With r2SCAN+U, we obtain for CaFe$_{2}$O$_{4}$ (Pmmn) an energy of formation of -2.15 eV per atom. Experimentally, CaFe2O4 (Pnma) has a formation enthalpy of -1530.9 kJ/mol, or -2.2667 eV/atom (298 K).

With r²SCAN, we obtain for TiMo$_{3}$Fe$_{8}$ (P3m1) an electrons per atom (filled shells, Ti 3d) of 2.8, a band centre from the Fermi level (filled shells, Ti 3d) of -1.78 eV, an electrons per atom (filled shells, Mo 4d) of 5.4, a band centre from the Fermi level (filled shells, Mo 4d) of -2.21 eV, an electrons per atom (filled shells, Fe 3d) of 6.7 and a band centre from the Fermi level (filled shells, Fe 3d) of -2.65 eV.

Calculations on NH$_{4}$CdBr$_{3}$ (Pnma) with r2SCAN+rVV10 yield a field gradient Vzz (N) of -0.25 ×10²¹ V/m², a field gradient's asymmetry (N) of 0.53, a quadrupole coupling size (N) of 0.124 MHz, a highest NQR line (N) of 0.110 MHz, a field gradient Vzz (Cd) of -3.06 ×10²¹ V/m² and a field gradient's asymmetry (Cd) of 0.89.

With SevenNet-l3i5 (machine-learned potential), we obtain for Cs$_{5}$HBr$_{2}$F$_{2}$ (C2/m) (remark: doubtful: the cell and its end members may not have kept one structure) an energy of mixing from Cs5HF4 and Cs5HBr4 in the C2/m structure of 27.13 meV/atom.

With r²SCAN, we obtain for Ti2Pd9Zn (P4/mmm) a mean Bader charge (Ti) of 1.59 e, a mean Bader charge (Pd) of -0.41 e and a mean Bader charge (Zn) of 0.52 e.

Calculations on Ba$_{2}$CaO$_{2}$F$_{2}$ (I4/mmm) with r²SCAN yield a volume of 18.8 Å³ per atom.

With r2SCAN+D4, we obtain for NaCuC$_{2}$ (P4/mmm) (+2% biaxial strain in (110), no Poisson relaxation) an energy relative to the unstrained cell of 10.06 meV/atom and a mean in-plane stress, positive in tension of 4.532 GPa.

With HSE06, we obtain for Cr$_{\mathrm{Ta}}$ in B-Ta$_{2}$O$_{5}$ (C2/c) a transition level above valence band (+1/0) of 1.02 eV, a transition level below conduction band (+1/0) of 3.68 eV, a transition level above valence band (0/-1) of 1.59 eV, a transition level below conduction band (0/-1) of 3.11 eV, a transition level above valence band (-1/-2) of 1.93 eV and a transition level below conduction band (-1/-2) of 2.77 eV.

With PBEsol, we obtain for ordered Sc$_{2}$Se$_{0.5}$Te$_{2.5}$ (Imm2) a density of 5.622 g/cm³, a mean distance to the nearest neighbour of 2.830 Å, a lattice constant a of 3.885 Å, a lattice constant b of 5.431 Å, a lattice constant c of 25.11 Å and a mean distance from the Sc site to its 6 nearest neighbours of 2.906 Å.

With r²SCAN, we obtain for Sr$_{2}$CmO$_{4}$ (Pbam) an electrons per atom (filled shells, Cm 6d) of 1.4, a band centre from the valence band top (filled shells, Cm 6d) of -3.04 eV, an electrons per atom (filled shells, Cm 5f) of 6.9, a band centre from the valence band top (filled shells, Cm 5f) of -1.78 eV, an electrons per atom (filled shells, O 2p) of 5.0 and a band centre from the valence band top (filled shells, O 2p) of -2.45 eV.

With r2SCAN+rVV10, we obtain for Fd-3m Bi2Ir2O7(111) on Im-3m Cr(111) a work of separation of 3.66 J/m², a shortest distance across of 1.87 Å and a contact potential of 2.02 eV.

With r²SCAN, we obtain for MgPtAg$_{2}$ (P4/mmm) a plasma frequency of 6.12 eV, a rms Fermi velocity of 10.2 ×10⁵ m/s, a resistivity times mean free path of 14.2 ×10⁻¹⁶ Ω m², a lowest plasma frequency of 5.49 eV, a highest plasma frequency of 6.40 eV and a resistivity times mean free path along best axis of 13.1 ×10⁻¹⁶ Ω m².

With HSE06, we obtain for KTl2CeCl6 (P21/c) a calculated band gap of 4.67 eV.

Calculations on MnFeCo$_{2}$ (P4/mmm) with r2SCAN with spin–orbit coupling yield a spin magnetisation of 2.30 T.

Calculations on NbCu$_{3}$ (P4/mmm) with N12-SX yield a calculated band gap of 0.00 eV.

Calculations on a (110)-oriented surface of Zr$_{2}$Se (Pnnm) (outermost layer Zr, subsurface Se, Se (out of Zr$_{2}$Se$_{2}$) and Zr$_{2}$Se and, on the other side, outermost layer Se, subsurface Zr, Zr$_{2}$Se (out of Zr$_{2}$Se$_{2}$) and Zr) with r²SCAN yield a mean surface energy of 1.40 J/m² and a mean tensile surface stress averaged over directions of 1.1 N/m.

Calculations on SrIn$_{2}$S$_{4}$ (Cccm) with r2SCAN+rVV10 yield a mean electron mass of 0.31 electron masses.

Calculations on Rb$_{3}$BiNp$_{2}$O$_{9}$ (P$\bar{3}$m1) with r²SCAN yield a net moment of 0.00 μB per atom.

Calculations on CuSiO$_{3}$ (Pmma) with rSCAN (remark: not the ground state) yield a largest spin moment on one atom of 0.693 μB.

Calculations on Zr$_{2}$CoSi$_{2}$ (C2/m) (+1.6% [010] uniaxial strain, lateral dimensions fixed) with r²SCAN yield a mean distance to the nearest neighbour of 2.477 Å, a shortest distance from Co to its first shell of neighbours of 2.274 Å and a longest distance from Co to its first shell of neighbours of 2.408 Å.

Calculations on CoPt$_{2}$Al$_{4}$ (R$\bar{3}$m) ((0001) biaxial strain, ε = +2.4%) with r²SCAN yield a lattice constant a of 4.269 Å, a lattice constant c of 19.99 Å, a density of 8.793 g/cm³, a mean distance to the nearest neighbour of 2.526 Å, a shortest distance from Co to its first shell of neighbours of 2.526 Å and a longest distance from Co to its first shell of neighbours of 2.947 Å.

With HSE06, we obtain for La$_{2}$PbO$_{5}$ (Pbam) a calculated band gap of 2.36 eV.

Calculations on CoPaTe2 (P1) with HSE06 yield a calculated least direct gap of 1.13 eV, a calculated band gap with spin-orbit coupling of 0.74 eV and a calculated least direct gap with spin-orbit coupling of 0.87 eV.

Calculations on NbRuSn (P-62m) with r²SCAN yield a nearest neighbours (Ru–Sn) of 2.71 Å and a nearest neighbours (Nb–Ru) of 2.84 Å.